When Sr2Bi4Ti5O18 (P1) is calculated with DFT (r2SCAN), the formation energy per atom is -2.69 eV/atom.
We ran DFT (r2SCAN) on PaTa2B3O12 (C2/c) and found that its formation energy per atom is -2.87 eV/atom.